DFT results

Q: What does r²SCAN give for Li2PdSe2 (space group Cmc21)?
A: The formation energy is -0.94 eV atom⁻¹.

Q: What does HSE06 give for the (001) surface of Rb2WBr6 (space group C2/m) (ending in RbBr3 over W, from the bulk band edges)?
A: The surface EA is 4.54 eV.

Task: estimate the r²SCAN result for Ga6Fe6Gd (space group Immm).
Answer: electronic density of states at the Fermi level N(E_F) 0.41 per eV per atom

Task: estimate the r2SCAN+U result for NpPdNiO6 (space group P-31c).
Answer: μ_0M 0.34 T

Task: estimate the r2SCAN+rVV10 result for Ba2OTe (space group P4/nmm) (at T = 600 K).
Answer: frequency at which the normalised accumulated lattice thermal conductivity reaches 50% 46 1/cm and frequency at which the normalised accumulated lattice thermal conductivity reaches 90% 117 1/cm

Task: estimate the r2SCAN with HSE06 band edges result for the Na self-interstitial in NaZnPO4 (sodium zinc orthophosphate) (space group P21/c) (optimal growth conditions for forming the defect) (remark: further charges may be stable).
Answer: defect formation energy at mid-gap -0.56 eV

Q: What does PBEsol give for Ni2Pt3Fe5 (space group P4/mmm)?
A: The a is 2.631 angstrom and the cell length c is 17.98 angstrom.

Q: What does PET-OMat-S (machine-learned potential) give for FeSi-type RuGe (under biaxial strain of +0.75% in the (111) plane)?
A: The volume is 14.8 Å^3/atom.

Task: estimate the HSE06 result for a neutral Pt-on-S antisite (site 1 of 4) in a sheet of SnPt3S8 (36-atom cell).
Answer: thickness d from the bottommost to the topmost atom 2.908 angstrom, mean radial displacement of the defect's first coordination shell (positive outward) 0.015 angstrom and max. displacement of host atoms 0.038 angstrom

Task: estimate the r²SCAN result for Ti6CuPd (space group Pm-3).
Answer: λ 0.723 and electron mean free path at 300 K 1.720 nm

Task: estimate the r²SCAN result for SrGa2P4O14 (space group P-1).
Answer: non-SOC r2SCAN band gap 5.51 eV

Q: What does CCSD(T) embedded in RPA+ give for N_i migration in ZnS (zinc monosulfide) (zinc-blende, charge state +1, unpaired electrons: 2) (remark: If the spin changes on the way, to 0 unpaired electrons, the barrier in r2SCAN could be as low as 1.32 eV; If the spin changes on the way, to 0 unpaired electrons, the barrier in HSE06 could be as low as 1.35 eV; In r2SCAN, in the smaller cell, this record's own spin lies at only 1.59 eV at the highest saddle of the path with 0 unpaired electrons; this method missed its lab check)?
A: The 3D migration barrier is 2.03 eV.